Simulation summary

Au1 In1 O4 Zn2 in P6_3/mmc was studied in r2SCAN meta-GGA, where its B0 equals 146 GPa.
Within PET-OMAD-S (machine-learned potential), Ag1 Ca1 Sb1 Sr1 in F-43m is found to have a B0 of 38 GPa.